Computed values

HSE06 hybrid DFT run on chalcopyrite GaAlAs2 (I-42d), C on As's site finished: ε(0/−1) − Ev = 0.05 eV, Ec − ε(0/−1) = 2.03 eV
DFT (PBEsol) run on indium(I) selenide (P-3m1), (11-20) biaxial strain, ε = -0.5% (remark: without LO-TO splitting) finished: highest optical phonon frequency at Γ = 133 cm⁻¹
r2SCAN with HSE06 band edges run on strontium yttrium oxide (Fd-3m), zirconium dopant on an yttrium site, growth conditions most conducive to defect formation (remark: further charges may be stable) finished: formation energy in the +1 charge state with the Fermi level at the valence band maximum = -3.93 eV, formation energy in the 0 charge state with the Fermi level at the valence band maximum = 0.81 eV
r2SCAN+SOC run on TlNa₃Cs₂O₄ (P2₁/c) finished: SOC-induced valence-band spin splitting = 0.00 meV, spin-splitting parameter α of the valence band = 0.00 eV Å, SOC-induced conduction-band spin splitting = 0.00 meV, spin-splitting strength α in the conduction band = 0.00 eV Å
r2SCAN meta-GGA run on InTa₃C₂ (P6₃/mmc) finished: shortest Ta–C bond length = 2.19 angstrom, shortest Ta–In bond length = 3.02 angstrom
r2SCAN meta-GGA run on La2InSi2 (Pbam), (010) surface, ending in La over Si finished: shift of the outer La atoms toward the vacuum, relative to the slab midplane = -0.09 angstrom
r2SCAN meta-GGA run on Al₂Zn₉Ba (I4₁/amd) finished: CIELAB lightness L* = 89, a* = 0.00, color parameter b* = 0.00, C*ab = 0.00
r2SCAN+U run on UTl₃Cl₇ (P1) finished: ΔE_hull = 21 meV per atom, density = 5.14 g/cm³
r2SCAN+rVV10 run on K4ZnBi2 (C2221), (110) surface, ending in half a plane of K over K finished: surface energy = 0.30 J/m2
r2SCAN+SOC run on YTiZn4 (F-43m) finished: spin magnetization μ₀M = 0.27 T
r2SCAN+U+rVV10 run on CoC₄O₄·4H₂O (C2/c) finished: modulus of elasticity in shear = 10.8 GPa, elastic modulus (E) = 29.1 GPa, transverse contraction ratio = 0.35, density = 2.12 g/cm³, incompressibility K = 23.7 GPa, AU = 13
r2SCAN meta-GGA run on melt-quenched amorphous Al₂HfO₅, silver interstitial defect, site-averaged, EF at VBM, μ_Ag from fcc Ag (remark: the same calculation in HSE06 failed its lab check; a learned potential made the glass) finished: E_form for charge state +3 = -0.47 eV, E_form for charge state +2 = -0.59 eV, E_form for charge state +1 = -0.24 eV, E_form for charge state 0 = 3.66 eV
r2SCAN+rVV10 run on ZrLiRbBr₆ (P-31c) finished: ΔE_hull = 46 meV per atom, cohesive energy Ec = 3.65 eV/atom, density = 3.57 g/cm³
DFT (PBEsol) run on Sr3Ag2Zn2P4 (P-3m1), Sb substituting for P (3-fold site), 1 in 12 finished: ΔE_sub = 0.71 eV
HSE06 hybrid DFT run on GeSi₂O₆ (C2/c), fluorine dopant on an oxygen site, Wyckoff position 8f (0.11, 0.12, 0.55) finished: ε(+1/0) − Ev = 4.06 eV, Ec − ε(+1/0) = 2.57 eV, ε(0/−1) − Ev = 4.40 eV, Ec − ε(0/−1) = 2.23 eV
r2SCAN meta-GGA run on Li₄ZnN₆H₁₂ (C222₁) finished: maximum thickness-shear electromechanical coupling coefficient k² = 0.0 %, maximum e31,f of a clamped film = 0.03 C m⁻², maximum thin-film energy harvesting figure of merit = 0.02 GPa
rVV10 run on ZrS2 (R-3m) finished: lowest zone-center optical phonon frequency (negative if imaginary) = 19.93 cm⁻¹
r2SCAN meta-GGA run on InCuMg₄ (C2/c) finished: unscreened Drude ħω_p = 5.53 eV, lowest unscreened intraband plasma energy over electric-field directions = 5.01 eV, lowest plasmon frequency = 11.24 eV, localised surface plasmon Q factor (−ε1/ε2) for 633 nm light = 1.2, total solar absorptance of an opaque surface = 19 %, luminous transmittance of a 10 nm thick film = 18 %
a photodiode's simulation (drift-diffusion, with HSE06's gap and AMSET on r2SCAN's bands) run on In₂PbS₄ (Pnma) finished: photodiode 3 dB bandwidth = 0.55 GHz, product of 3 dB bandwidth and QE = 0.55 GHz, J_sat = 134.2 A/cm², QE at 355 nm = 100 %
HSE06+SOC run on apatite-type La₃Ba₂Si₃O₁₂F, holes (remark: The holes are so heavy that they may hop rather than move in bands, which the calculation assumes) finished: maximum S²σ/τ at 300 K = 4.7 ×10¹⁰ W/(m K² s), maximum S²σ/τ at 600 K = 8.5 ×10¹⁰ W/(m K² s), maximum S²σ/τ at 900 K = 10 ×10¹⁰ W/(m K² s)
r2SCAN meta-GGA run on NiVSe2 (P21/m) finished: plasma frequency = 1.69 eV, rms Fermi velocity ⟨v_F²⟩^(1/2) = 1.77 ×10⁵ m/s, ρ0 × λ = 35.4 ×10⁻¹⁶ Ω m², minimum unscreened plasma frequency = 1.06 eV, ħω_p (max) = 2.17 eV, resistivity scaling figure of merit ρλ for the best axis = 21.4 ×10⁻¹⁶ Ω m²
DFT (PBEsol) run on AgRh₂HfMg₂ (P4/mmm) finished: volume per atom = 16.5 Å³/atom
r2SCAN+rVV10 run on C₄H₆AgN₃ (I-42d), (100) surface plane, terminated by 2 H, with NH₂ (out of C₂NH₂), 2 C, 2 C (out of C₂NH₂) and 2 H beneath, from the bulk band edges finished: conduction band minimum below the vacuum level = 2.49 eV
r2SCAN meta-GGA run on PtNiY₂C (P4/mmm) finished: 400–700 nm absorption cross section per volume of a sphere in water in the small-particle limit = 20 μm²/μm³, 700–1350 nm absorption cross section per volume of a sphere in water in the small-particle limit = 6.5 μm²/μm³